DFT results

P_Si in monoclinic SiSeS (space group P21/c) (growth conditions most conducive to defect formation) was studied in r2SCAN+rVV10 with HSE06 band edges, where its defect formation energy with EF halfway between the VBM and CBM equals 0.99 eV.
Within r2SCAN with HSE06 band edges, Sb_Ge in trigonal ordered Ge0.75Si0.25O2 (space group P3221) (Wyckoff position 3a (0.27, 0, 2/3)) is found to have a zero-phonon line (ZPL) for hole capture at q = 0 of 3.72 eV, a relaxation energy E_rel (hole capture, initial charge 0) of 1.46 eV, a mean phonon energy of the q → q + 1 hole-capture transition with q = 0 of 76 meV, a lower bound on the Huang–Rhys factor S for hole capture in charge state 0 of 19.2, a ΔEb (classical, nonradiative hole capture, q = 0) of 0.88 eV and a peak emission energy Eem for hole capture at charge 0 (if radiative) of 2.26 eV.
Within r2SCAN, orthorhombic EuPtSb (space group Pnma) is found to have a centre of gravity of the occupied Sb 5s states with respect to the Fermi energy of -9.96 eV, a Sb 5p orbital occupancy per atom of 3.4 and a centre of gravity of the occupied Sb 5p states with respect to the Fermi energy of -3.39 eV.
18H-silicon carbide was studied in r2SCAN, where its elastic constant C11 equals 526 GPa, its elastic constant C12 equals 110 GPa, its elastic constant C13 equals 51.4 GPa, its elastic constant C33 equals 576 GPa, its elastic constant C44 equals 173 GPa and its elastic constant C14 equals -0.1 GPa.
Within r2SCAN+rVV10 shifted to the HSE06 gap, monoclinic CsScP2Se3S4 (space group C2) is found to have a calculated offset of the absorption onset above the band gap of 0.10 eV, a lowest photon energy with direct absorption coefficient α_dir ≥ 10 μm⁻¹ of 3.36 eV, an α_dir(589 nm) of 0.00 per μm and a η_max of an ideal 0.5 μm thick solar cell (direct transitions only) of 6.9 %.
Within r2SCAN, monoclinic Mg3Cu2Ga4 (space group C2/m) is found to have an elastic constant C46 of -17.3 GPa.
trigonal In2GaN3 (space group P-3m1) (cell parameters taken from Sc2GaN3) was studied in PBEsol, where its electron effective mass equals 0.25 m₀.
triclinic Ag2HgSiSe3S (space group P1) was studied in r2SCAN, where its rigidity modulus equals 14 GPa and its modulus of elasticity in tension equals 38 GPa.